Computed values

At the hybrid DFT (HSE06) level, NiNbGe in I4/mmm, #139 shows a density of states within about 0.2 eV of the Fermi energy of 0.522 states/eV per atom. According to DFT-PBEsol, NbMo4Si in Amm2 (-1% uniaxial strain along [001]) has a density of states within about 0.2 eV of the Fermi energy of 0.812 states/eV per atom, a strain energy of 1.046 meV atom⁻¹ and a uniaxial stress (+ tensile, − compressive) of -2.195 GPa. According to DFT (r2SCAN), Rh<sub>2</sub>Cu<sub>2</sub>WNb in Imm2, #44 has a density of states within about 0.2 eV of the Fermi energy of 0.961 states/eV per atom. At the DFT-PBEsol level, CuNiRuTa in Pmmm, #47 (-1.6% biaxial strain in the (001) plane) shows a density of states within about 0.2 eV of the Fermi energy of 0.186 states/eV per atom, an average electron speed at the Fermi level of 4.191 10⁵ m/s, a strain energy of 9.435 meV atom⁻¹ and an average in-plane stress (tensile positive) of -7.533 GPa.